Simulation summary

Task: estimate the r2SCAN result for tetragonal AlScLa₁₄ in P4/mmm.
Answer: electrons per atom (filled shells, La 5d) 2.4, band centre from the Fermi level (filled shells, La 5d) -0.93 eV, electrons per atom (filled shells, La 4f) 0.1, band centre from the Fermi level (filled shells, La 4f) -0.60 eV, electrons per atom (filled shells, Sc 3d) 1.5 and band centre from the Fermi level (filled shells, Sc 3d) -0.68 eV

Q: What does r2SCAN give for orthorhombic Dy₂B₄C in Immm?
A: The formation energy is -0.7 eV/atom.

Q: What does r2SCAN give for orthorhombic Ga₃Au₂Zr₂ in Cmcm?
A: The plasma frequency is 2.88 eV, the rms Fermi velocity is 3.88 ×10⁵ m/s, the resistivity times mean free path is 26.7 ×10⁻¹⁶ Ω m², the lowest plasma frequency is 2.67 eV, the highest plasma frequency is 3.05 eV and the resistivity times mean free path along best axis is 22.3 ×10⁻¹⁶ Ω m².

Task: estimate the r2SCAN result for ZrV6Sn6 in P6/mmm.
Answer: shear modulus 86.6 GPa, Young's modulus 206 GPa, Poisson ratio 0.19, density 7.76 g/cm³, hydrostatic bulk modulus 111 GPa and universal anisotropy index 0.03

Q: What does PBEsol give for LaNiGa3 in I4mm?
A: The resistivity from phonons at 300 K (in the basal plane) is 21.52 μΩ cm, the resistivity from phonons at 300 K (along c) is 27.14 μΩ cm, the electron-phonon coupling constant λ is 0.442 and the electrons' mean free path at 300 K is 6.360 nm.

Q: What does MGGAC give for cubic PtHfSi in F4̄3m (ε_[001] = -2%, uniaxial)?
A: The calculated band gap is 1.2 eV.

As measured, unstrained HfO2 (phase not stated) has a refractive index of 1.95 (infrared).
Task: estimate the HSE06+BSE result for rutile hafnium oxide (-1% equibiaxial strain in (001)).
Answer: binding energy of the lowest direct exciton 0.421 eV and refractive index at 589 nm with excitons 2.157

Task: estimate the rev-vdW-DF2 result for Mn2CoZn in P4mm (+1.5% biaxial strain in the (100) plane).
Answer: density of states within about 0.2 eV of the Fermi level 1.155 states/eV per atom, mean Fermi velocity 1.624 10⁵ m/s, spin polarisation near the Fermi level 7.68 % and largest spin moment on one atom 3.269 μB

Q: What does r2SCAN give for orthorhombic Pt₃PdTi₂ in Cmmm?
A: The wavelength (dip in reflectance) is 460 nm and the reflectance (dip in reflectance) is 55 %.

Q: What does DD-RSH-CAM give for rhombohedral LuAP (LuAlO₃) in R3c?
A: The calculated smallest direct gap is 8.568 eV.

Q: What does HSE06 with spin–orbit coupling give for valence-band holes in tetragonal AlGaSb₂ in I4̄2d?
A: The highest power factor over relaxation time (with a coefficient of at least 100 microvolt per K, 600 K) is 15 ×10¹⁰ W/(m K² s) and the highest power factor over relaxation time (with a coefficient of at least 100 microvolt per K, 900 K) is 33 ×10¹⁰ W/(m K² s).

Q: What does r2SCAN give for orthorhombic Ti₅C₄N in Immm?
A: The field gradient Vzz (N) is 0.42 ×10²¹ V/m², the field gradient's asymmetry (N) is 0.79, the quadrupole coupling size (N) is 0.208 MHz and the highest NQR line (N) is 0.197 MHz.